DFT results

r2SCAN+SOC predicts that AgCuCdSiTe$_4$ (I$\bar{4}$, no. 82) has a cell volume of 475.4 Å³ and a number of atoms in the cell of 16.